DFT results

| formula | space group | system | theory | result |
|---|---|---|---|---|
| Fe2In3 | P-3m1 | +2% biaxial strain in the (0001) plane, other dimensions held | PBEsol+DMFT | electronic heat capacity coefficient γ 152.20 mJ/(mol K²) |
| BaAgScTe3 | P2_1/m | - | r2SCAN+rVV10 | isochoric heat capacity (50 K) 78.0 J/(mol K); isochoric heat capacity (100 K) 121.8 J/(mol K); isochoric heat capacity (200 K) 141.6 J/(mol K); isochoric heat capacity (298 K) 145.8 J/(mol K); isochoric heat capacity (600 K) 148.8 J/(mol K); isochoric heat capacity (1000 K) 149.4 J/(mol K) |
| Li2TaNbO4 | P-6m2 | - | r2SCAN | vibrational entropy (50 K) 3.2 J/(mol K); vibrational entropy (100 K) 17.6 J/(mol K); vibrational entropy (200 K) 68.8 J/(mol K); vibrational entropy (298 K) 120.8 J/(mol K); vibrational entropy (600 K) 240.0 J/(mol K); vibrational entropy (1000 K) 336.8 J/(mol K) |
| La2Ni2AsP | P-6m2 | - | PBEsol+DMFT | electronic heat capacity coefficient γ 6.984 mJ/(mol K²) |